DFT results

crystal, space group, method, result
monoclinic barium indium gallium oxide (Ba3InGa2O8), C2/m, r2SCAN shifted to the HSE06 gap, refractive index n_b at 589 nm 1.88; principal index of refraction at λ = 589 nm with vibration direction 6° from c 1.97; index of refraction at 589 nm approximately perpendicular to the bc-plane 2.21
orthorhombic barium silver protactinium oxide (BaAg2Pa2O7), Immm, r2SCAN shifted to the HSE06 gap, real part of the refractive index for E ∥ a at 589 nm 2.10; refractive index n_b at 589 nm 2.15; refractive index along the c axis at 589 nm 2.18
trigonal potassium lithium thorium bromide (KLiThBr6), P-31c, r2SCAN+rVV10 shifted to the HSE06 gap, n_⊥c (λ = 589 nm) 1.80; refractive index along the c axis at 589 nm 1.78
triclinic Li4CrSbPo2O12, P1, r2SCAN shifted to the HSE06 gap, index of refraction at 31° to the b-axis for a wavelength of 589 nm 3.02; principal index of refraction at λ = 589 nm with vibration direction 35° from c 3.41; refractive index at 589 nm in a direction 38° from the a axis 3.63
monoclinic C3H6ClN3, P2_1/c, r2SCAN+rVV10 shifted to the HSE06 gap, principal index of refraction at λ = 589 nm with vibration direction 21° from c 1.66; refractive index n_b at 589 nm 1.68; refractive index at 589 nm in a direction 54° from the a axis 1.76
triclinic mercury indium fluoride (HgInF6), P-1, r2SCAN shifted to the HSE06 gap, index of refraction at 53° to the b-axis for a wavelength of 589 nm 1.32; refractive index at 589 nm in a direction 27° from the a axis 1.96; principal index of refraction at λ = 589 nm with vibration direction 22° from c 2.60
triclinic Ni2V3W(PO4)6, P1, r2SCAN+U shifted to the HSE06 gap, principal index of refraction at λ = 589 nm with vibration direction 31° from c 1.91; refractive index at 589 nm in a direction 15° from the a axis 1.94; index of refraction at 50° to the b-axis for a wavelength of 589 nm 2.00
monoclinic calcium bismuth copper sulfide (CaBiCuS3), P2_1/m, r2SCAN shifted to the HSE06 gap+SOC, refractive index at 589 nm in a direction 10° from the a axis 3.28; refractive index n_b at 589 nm 3.35; principal index of refraction at λ = 589 nm with vibration direction 22° from c 3.63